Sr2CdO3 (I4/mmm)
functional: DFT (PBEsol)
unit cell volume: 186.2 Å³
number of formula units Z: 2
volume per atom: 15.52 Å³

Y5Ru2Ge (I4/mcm)
functional: DFT (PBEsol)
unit cell volume (32 atoms): 741.4 Å³

Al6PAs2Sb3 (P3m1)
functional: PET-OMat-S (machine-learned potential)
volume of the unit cell (12 atoms): 315.5 Å³

MgNi3Si2 (P63/mmc)
functional: r2SCAN meta-GGA
unit-cell volume (12 atoms): 147.0 Å³
volume per atom: 12.25 Å³

MnNi2Ge3 (Pnma)
functional: r2SCAN meta-GGA
cell volume: 336.5 Å³
number of atoms in the cell: 24

NaGaSi (P63/mmc)
functional: DFT (PBEsol)
unit cell volume: 133.7 Å³
number of formula units Z: 2
volume per atom: 22.29 Å³

rutile chromium(IV) oxide (P42/mnm)
functional: DFT (PBEsol)
conventional cell volume (Z = 2): 55.68 Å³
volume per atom: 9.280 Å³

In3GaP4 (P-43m)
functional: revPBE+D3(BJ)
volume of the unit cell: 191.6 Å³
number of formula units Z: 1

Mn6Fe7 (R-3m)
functional: r2SCAN meta-GGA
cell volume V (hexagonal axes): 500.8 Å³
number of formula units Z: 3

Mg4HfSiO8 (F-43m)
functional: MACE-MPA-0 (machine-learned potential)
cell volume V: 605.5 Å³
number of atoms in the cell: 56

M'-lutetium orthotantalate
functional: r2SCAN meta-GGA
unit cell volume: 142.7 Å³
number of formula units Z: 2
volume per atom: 11.89 Å³

HgI2-type zinc(II) chloride
functional: rVV10
unit-cell volume (6 atoms): 144.6 Å³

In4Ga2SbP5 (C2)
functional: r2SCAN meta-GGA
volume of the unit cell: 1209 Å³
number of atoms in the cell: 48

BiPdTe (P3m1)
functional: r2SCAN+rVV10
conventional cell volume (Z = 1): 76.50 Å³

CsLaSTe (R3m)
functional: HSE06 hybrid DFT
unit cell volume (hexagonal axes): 452.4 Å³
number of formula units Z: 3

BaNi3O6 (C2/m)
functional: r2SCAN meta-GGA
unit-cell volume (Z = 2): 260.0 Å³

strontium metaniobate (Amm2)
functional: r2SCAN meta-GGA
unit cell volume (Z = 2): 248.8 Å³
volume per atom: 13.82 Å³

NbTi3Si4 (Pmmm)
functional: DFT (PBE)
unit cell volume: 119.6 Å³
number of atoms in the cell: 8

Co15AgSn4 (P4/mmm)
functional: DFT (PBEsol)
cell volume: 247.1 Å³
number of atoms in the cell: 20

Fe2Co3Ni3 (R-3m)
functional: PET-OMat-S (machine-learned potential)
cell volume (hexagonal axes): 268.3 Å³
number of atoms in the cell: 24
volume per atom: 11.18 Å³

Ga3Al3As2Sb4 (Cm)
functional: PET-OMAD-S (machine-learned potential)
conventional cell volume: 642.9 Å³
number of atoms in the cell: 24

CsKPbF6 (P312)
functional: r2SCAN meta-GGA
cell volume (9 atoms): 213.6 Å³

TaP (P-6m2)
functional: rSCAN
unit cell volume: 31.56 Å³
number of formula units Z: 1

Ni4IrCu3 (P2/c)
functional: r2SCAN meta-GGA
cell volume V: 182.7 Å³
number of formula units Z: 2
volume per atom: 11.42 Å³